Calculated properties

Task: estimate the r²SCAN+SOC result for electrons in O5STi in Pnma.
Answer: S (600 K, doping 1e+18 cm⁻³) -732 μV K⁻¹, S (600 K, doping 1e+19 cm⁻³) -533 μV K⁻¹, S (600 K, doping 1e+20 cm⁻³) -334 μV K⁻¹ and S (600 K, doping 1e+21 cm⁻³) -127 μV K⁻¹

Task: estimate the r²SCAN result for Co13Fe4La2 in R3m.
Answer: La-5d N(E_F) per eV per La atom 0.50, La-4f N(E_F) per eV per La atom 0.076, Fe-3d N(E_F) per eV per Fe atom 0.42 and Co-3d N(E_F) per eV per Co atom 0.81

Q: What does r²SCAN+rVV10 with HSE06 band edges give for Cmce P(010) on P63mc GaN(11-20)?
A: The valence band offset of P with respect to GaN is 2.07 eV and the conduction band offset of P with respect to GaN is -0.74 eV.

Task: estimate the r²SCAN result for AlO3Yb in Pnma.
Answer: principal component of the electric field gradient at the aluminum site 0.53 ×10²¹ V/m², quadrupole asymmetry parameter for aluminum 0.39, size of the Al NMR quadrupolar coupling C_Q 1.87 MHz and highest nuclear quadrupole resonance frequency of aluminum 0.547 MHz

Q: What does r²SCAN give for In2MgSn3 in Cmmm?
A: The atomic volume is 26.6 Å3/atom.

Q: What does HSE06 give for F at the O position next to Ta at the Sn position in rutile O2Sn in P42/mnm?
A: The μ_spin(q = +2) is 0 μB.

Q: What does PBEsol give for Y6Co4NiPd in I4/mmm (-2.4% uniaxial strain along [100])?
A: The lowest zone-center optical phonon frequency (negative if imaginary) is 63.33 cm-1.

Q: What does r²SCAN+rVV10 give for Nb5S20V3 in Cm?
A: The Nb-4d N(E_F) per eV per Nb atom is 0.23, the V-3d N(E_F) per eV per V atom is 0.12 and the S-3p N(E_F) per eV per S atom is 0.035.

Task: estimate the r²SCAN result for Ra(OH)2·H2O in P21/m.
Answer: ΔE_hull 0.0 meV atom⁻¹, cohesive energy 3.99 eV atom⁻¹, crystal density 5.06 g/cm3 and formation enthalpy with spin-orbit coupling -1.575 eV atom⁻¹

Q: What does r²SCAN+D3(BJ) give for a sheet of LaH2I in P-3m1 (2 layers)?
A: The cleavage energy is 0.25 J/m2.

Q: What does r²SCAN give for Ag migration by the interstitial mechanism in SiC in F-43m (3C, charge +1)?
A: The ΔE_m for 3D migration is 1.06 eV.

Q: What does r²SCAN+rVV10 give for Cl4Cs2I2Ta in I4/mmm?
A: The electron effective mass in the ab plane is 2.8 m_e and the electron effective mass along c is 1.4 m_e.

Task: estimate the r²SCAN+rVV10 result for C8H22Br2Si3 in C2/c.
Answer: shear modulus 4.5 GPa, modulus of elasticity 11.5 GPa, Poisson's ratio (μ) 0.28, crystal density 1.61 g/cm3, bulk modulus (K) 8.7 GPa and Ranganathan–Ostoja-Starzewski anisotropy index 1.4

Q: What does r²SCAN give for SrZnO2 in Pnma?
A: The wavenumber shift per unit pressure of the highest-lying mode is 5.2 cm-1/GPa, the −d ln ω_max/d ln V is 0.83, the lowest mode Grüneisen parameter γ_i, excluding modes below 50 cm-1 is 0.08 and the bulk modulus B is 103 GPa.

Q: What does r²SCAN+rVV10 give for Ag3F2Se in Immm?
A: The heat of formation is -0.85 eV atom⁻¹.

Q: What does r²SCAN give for YSb3O9 in P21/m?
A: The ΔE_hull is 0.0 meV atom⁻¹, the cohesive energy is 4.86 eV atom⁻¹, the crystal density is 6.25 g/cm3 and the formation enthalpy with spin-orbit coupling is -1.983 eV atom⁻¹.

Task: estimate the r²SCAN result for the F 1s core level of CrF3 in R-3c (reference: LiF, in space group 225).
Answer: chemical shift of the core level 1.87 eV, initial-state CLS 3.06 eV and screening correction to the initial-state core-level shift -1.19 eV

Q: What does r²SCAN+rVV10 give for CrO6Pu in C2?
A: The ΔE_hull is 42 meV atom⁻¹, the cohesive energy is 5.26 eV atom⁻¹, the crystal density is 5.98 g/cm3 and the formation enthalpy with spin-orbit coupling is -2.229 eV atom⁻¹.

Q: What does r²SCAN give for CdHgMgSe3 in Cm?
A: The atomic volume is 28.2 Å3/atom.

Task: estimate the r²SCAN result for MgF2 in I41/amd.
Answer: effective hole mass parallel to the ab plane 3.7 m_e

Task: estimate the r²SCAN result for Y4N2BrCl5 in Cm.
Answer: relative permittivity ε_r (electronic contribution, averaged over directions) 3.792 and long-wavelength index of refraction (isotropic average) 1.947

Q: What does HSE06 give for GaBCH3F3 in P-3m1?
A: The calculated minimum direct energy gap is 6.05 eV.

Task: estimate the r²SCAN result for CdCuGaS3 in Cm.
Answer: bulk modulus divided by modulus of rigidity 2.68, longitudinal sound velocity 4.93 km/s, transverse acoustic velocity 2.46 km/s, average sound speed v_avg 2.76 km/s, T_D 300 K and minimum phonon thermal conductivity 0.73 W/mK

Q: What does HSE06 give for As at the Si position in melt-quenched amorphous hafnium-silicon-nitrogen-oxygen (18.2 at.% Hf, 18.2 at.% Si, 18.2 at.% N and 45.5 at.% O) (mean value for the sites sampled) (remark: this method missed its lab check in oxides; a learned potential made the glass)?
A: The vertical charge transition level above the VBM, charge 0 to +1 is 0.41 eV, the unrelaxed charge transition level, energy below E_CBM, 0 → +1 in the 0 geometry is 3.98 eV, the vertical charge transition level above the VBM, charge 0 to -1 is 3.21 eV and the unrelaxed charge transition level, energy below E_CBM, 0 → -1 in the 0 geometry is 1.18 eV.

Q: What does HSE06 give for B4Ni3O10Zn in P1?
A: The largest absolute integrated magnetization in any Ni atomic sphere is 1.73 μB.

Task: estimate the r²SCAN+rVV10 result for SSe3Sn2 in Cm (remark: doubtful: it includes the strain energy of another functional's geometry).
Answer: heat of formation -0.36 eV atom⁻¹

Q: What does LDA give for AlAs4In4P in Imm2?
A: The calculated energy gap is 0.00 eV.

Task: estimate the r²SCAN+rVV10 result for NbO5Se in P1 (remark: without LO-TO splitting).
Answer: highest optical phonon frequency at Γ 985 cm-1

Q: What does r²SCAN+rVV10 shifted to the HSE06 gap give for C6H6N4O in P21/c?
A: The direct-transition absorption onset at α = 1 × 10⁴ cm⁻¹ is 2.91 eV, the calculated onset–gap separation (E_onset − E_gap) is 0.00 eV, the direct-transition absorption onset at α = 10 × 10⁴ cm⁻¹ is 3.02 eV, the direct-transition absorption coefficient α(589 nm) is 0.00 per μm and the η_max of an ideal 0.5 μm thick solar cell (direct transitions only) is 5.7 %.

Q: What does r²SCAN give for Nb2FePdSn2 in I-42d?
A: The 11 component of the elastic stiffness tensor in Voigt notation is 256 GPa, the 12 component of the elastic stiffness tensor in Voigt notation is 115 GPa, the 13 component of the elastic stiffness tensor in Voigt notation is 109 GPa, the 33 component of the elastic stiffness tensor in Voigt notation is 265 GPa, the 44 component of the elastic stiffness tensor in Voigt notation is 67.7 GPa and the 66 component of the elastic stiffness tensor in Voigt notation is 58.6 GPa.

Q: What does r²SCAN give for MgPd4Sb2Sr in R-3m?
A: The mean imaginary part of the interband dielectric function from 800 to 2500 nm is 18.

Q: What does r²SCAN give for MgAgAuGa in F-43m?
A: The ε_2 at 3 eV excluding the intraband (Drude) term is 12 and the ε_2 at 5 eV excluding the intraband (Drude) term is 2.8.